At the hybrid DFT (HSE06) level, ZrS$_3$ in No. 63 shows a theoretical band gap of the monolayer of 2.02 eV. At the hybrid DFT (HSE06) level, VCl3 in P-1 shows a theoretical band gap of the monolayer of 2.90 eV. According to hybrid DFT (HSE06), InBr3 in C2/m has a theoretical band gap of the monolayer of 4.22 eV. According to r²SCAN+rVV10, Pb$_2$RaAs$_2$ in No. 166 has a theoretical band gap of the monolayer of 0.84 eV and a theoretical E$_g$ (monolayer, with SOC) of 0.60 eV. According to hybrid DFT (HSE06), AgTaBr6 in C2/m has a theoretical band gap of the monolayer of 2.02 eV.